| Formula | Space group | Theory | Result |
|---|---|---|---|
| hexagonal Y3AgSiSe7 | P63 | DFT-r2SCAN | electron mass (in the ab plane) 1.1 m_e; electron mass (along c) 0.74 m_e |
| monoclinic Cu2HfSe2S | C2/m | DFT-r2SCAN | electron mass (along b) 0.42 m_e; electron mass (at 10° from [101]) 1.2 m_e; electron mass (at 24° from c) 3.0 m_e |
| triclinic C9H15N3O6S | P-1 | r2SCAN+rVV10 | electron mass (at 2° from a) 1.3 m_e; electron mass (at 9° from [1−1−1]) 16 m_e; electron mass (at 9° from [01−1]) 38 m_e |
| monoclinic RbScTi2O6 | C2/c | DFT-r2SCAN | electron mass (along b) 2.1 m_e; electron mass (at 9° from the normal to the bc plane) 2.2 m_e; electron mass (at 9° from c) 3.4 m_e |
| triclinic C16H13NO3 | P-1 | r2SCAN+rVV10 | electron mass (at 24° from the normal to the ac plane) 2.8 m_e; electron mass (at 7° from [011]) 4.2 m_e |
| monoclinic SrV(PO4)2 | C2/m | r2SCAN+U | electron mass (along a) 3.6 m_e; electron mass (along b) 7.3 m_e |
| TlFeBr5 | P-1 | r2SCAN+U+rVV10 | electron mass (at 10° from [011]) 2.0 m_e; electron mass (at 25° from the normal to the bc plane) 3.0 m_e; electron mass (at 22° from [110]) 16 m_e |
| orthorhombic Sr2CoRhO5 | Cmc21 | r2SCAN+U | electron mass (along b) 4.3 m_e; electron mass (along c) 14 m_e; electron mass (along a) 29 m_e |